Formula	Case	Theory	Remark	Electron barrier [eV]	Hole barrier [eV]
monoclinic Ni3Sn4(001) deposited on kesterite-type Cu2ZnGeTe4(001)	-	r²SCAN+rVV10 with HSE06 band edges	this method failed a lab check: a barrier's change between two metals on one substrate	0.144	0.245
Si(110)/PtSi interface, with segregated Te	-	r²SCAN with HSE06 band edges	this method failed its lab check	0.25	0.87
a-SiO2 on a WS2 monolayer substrate	-	r²SCAN with hybrid band edges	a learned potential made the glass; this method failed its lab check	3.15	4.59
6H-SiC(0001)/Rh3Te2 interface	-	r²SCAN with HSE06 band edges	this method failed its lab check	1.37	1.54
face-centered cubic Au(111) deposited on α-Li2O(111)	-	r²SCAN+rVV10 with HSE06 band edges	this method failed a lab check: a barrier's change between two metals on one substrate	5.27	1.40
NbPtSi on AlN(0001)	-	r²SCAN with HSE06 band edges	this method failed its lab check	2.82	2.79
Ga2AsP(001)/TiPt3 interface	-	r²SCAN with HSE06 band edges	this method failed its lab check	1.28	0.53
c-BN(001)/ZrW2 interface	-	r²SCAN with HSE06 band edges	this method failed its lab check	3.33	2.45
monoclinic MoO2(010) deposited on α-B6O(0001)	-	r²SCAN+rVV10 with HSE06 band edges	this method failed a lab check: a barrier's change between two metals on one substrate	0.22	2.59
HfPd3 on AlN(0001)	-	r²SCAN with HSE06 band edges	this method failed its lab check	2.80	2.81
(100)-oriented NiSi contact on (111)-oriented silicon, with selenium substituted for silicon at the interface	1.3×10¹⁴ atoms/cm²	HSE06	an idealized interface; the same calculation in r2SCAN failed its lab check	0.41	0.74
TiH2 on 4H-SiC(000-1)	-	r²SCAN with HSE06 band edges	this method failed its lab check	0.31	2.82